DFT results

At the HSE06 level, cubic TiPdAgAl [F-43m] shows a computed energy gap of 0.00 eV.
According to r²SCAN+rVV10, orthorhombic Pt2Al [Cmc21] (in the Ni2Al lattice) has a density of states within about 0.2 eV of the Fermi energy of 0.368 states/eV per atom.
At the HSE06+SOC level, rhombohedral WTe2 [R3m] shows an undoped Seebeck coefficient at 600 K of -86 uV/K and an undoped Seebeck coefficient at 900 K of -102 uV/K.
At the r²SCAN+rVV10 level, gamma-In2Se3 [P61] shows a net spin moment of 0.00 μ_B/atom.
At the PET-OMat-S (machine-learned potential) level, CuAlTe2 [I-42d] (remark: without LO-TO splitting) shows an ω_max(Γ) of 308 cm⁻¹.
At the r²SCAN level, hexagonal Ca2Cu3Al [P63/mmc] shows a cell volume per atom of 18.1 Å³ per atom.
According to r²SCAN, tetragonal Ni7Si2Sb [I4/mmm] has a Ni 3d orbital occupancy per atom of 8.9, a mean energy of the filled nickel 3d states measured from the Fermi level of -2.21 eV, a Si 3p orbital occupancy per atom of 3.2, a mean energy of the filled silicon 3p states measured from the Fermi level of -4.45 eV, a Sb 5s orbital occupancy per atom of 1.6 and a mean energy of the filled antimony 5s states measured from the Fermi level of -11.09 eV.
At the r²SCAN level, FeAu4 [I4/mmm] shows a Drude plasma frequency of 6.87 eV, a Fermi velocity vF (rms) of 8.43 ×10⁵ m/s, a ρ0λ product of 10.2 ×10⁻¹⁶ Ω m², a smallest principal plasma frequency of 6.46 eV, a maximum plasma energy ħω_p of 7.06 eV and a ρλ along the most favorable axis of 9.02 ×10⁻¹⁶ Ω m².
According to r²SCAN, stannite Ag2ZnSnS4 has a heat of formation of -0.48 eV/atom.
At the rVV10 level, monoclinic In3AlS6 [Cm] shows a computed energy gap of 0.77 eV.
At the r²SCAN+rVV10 level, TlAgZrTeSeS [P21/m] shows a S 3p orbital occupancy per atom of 4.6 and a mean energy of the filled sulfur 3p states measured from the Fermi level of -4.06 eV.
At the r²SCAN level, orthorhombic Sc3RhN [Cmcm] shows a Rh-site Vzz of 3.93 ×10²¹ V/m², an asymmetry parameter of the electric field gradient at Rh of 0.50, a N-site Vzz of 0.72 ×10²¹ V/m², an asymmetry parameter of the electric field gradient at N of 1, a N NQCC (absolute value) of 0.354 MHz and a highest nuclear quadrupole resonance frequency of nitrogen of 0.354 MHz.
At the r²SCAN shifted to the HSE06 gap level, tetragonal BiCuOS [P4/nmm] shows a computed excess of the optical onset over the energy gap of 0.17 eV, a lowest photon energy with direct absorption coefficient α_dir ≥ 10 μm⁻¹ of 2.53 eV, a direct absorption coefficient at 589 nm of 3.5 per μm and an ideal solar cell efficiency for a 0.5 μm thick absorber with direct absorption only of 26.0 %.
At the r²SCAN level, orthorhombic PdPtS2 [Pmna] shows a C44 of 65.8 GPa, a C55 of 21.1 GPa and a C66 of 20.2 GPa.
At the r²SCAN+U level, KMn(HSO4)(SO4)·2H2O [P1] shows a net spin moment of 0.26 μ_B/atom.
According to r²SCAN, tetragonal MgNi4As2 [P42/mnm] has a shear modulus of elasticity of 43.4 GPa, an E of 119 GPa, a ν of 0.37, a ρ_calc of 7.30 g/cm3, an incompressibility K of 149 GPa and an A^U of 0.53.
At the r²SCAN level, Pd7BiP2 [I4/mmm] shows a C11 of 207 GPa, a C12 of 158 GPa, a C13 of 106 GPa, a C33 of 220 GPa, a C44 of 38.4 GPa and a C66 of 9.0 GPa.
According to r²SCAN+U, monoclinic Ca2CoF6 [P21/c] has a highest lattice vibrational frequency of 504 cm⁻¹, a highest zone-center longitudinal optical phonon frequency of 504 cm⁻¹, an average phonon wavenumber of 256 cm⁻¹, a ΘD from the first moment of the phonon DOS of 491 K, a max. phononic bandgap width of 0 cm⁻¹ and a vibrational zero-point energy of 47.6 meV atom⁻¹.
According to PBEsol, orthorhombic RbAs [Cmcm] (in the CsAs lattice) has a density of states within about 0.2 eV of the Fermi energy of 0.392 states/eV per atom.
At the r²SCAN level, Fe82B6Co6Zr6 metallic glass (remark: a learned potential made the glass) shows a harmonic specific heat at 500 K of 0.433 J g⁻¹ K⁻¹ and a harmonic specific heat at 600 K of 0.438 J g⁻¹ K⁻¹.
At the PET-OMAD-S (machine-learned potential) level, hexagonal LaPdGa [P-6m2] (remark: doubtful: it relaxed to a cell whose proportions differ from the given one's by over 8%) shows a lowest zone-center optical phonon frequency (negative if imaginary) of 88.32 cm⁻¹.
At the r²SCAN level, tetragonal YNi2P2 [P4/nmm] shows a Re(ε) at 633 nm of 3.7 and an imaginary part of the dielectric function at 633 nm of 17.
At the r²SCAN level, BaRh2Cu3 [Cmcm] shows a barium 5d density of states at the Fermi energy per eV per barium atom of 0.29, a rhodium 4d density of states at the Fermi energy per eV per rhodium atom of 0.83 and a copper 3d density of states at the Fermi energy per eV per copper atom of 0.16.
At the HSE06 level, C11b Ti2Pd shows a lowest zone-center optical phonon frequency (negative if imaginary) of 150.1 cm⁻¹.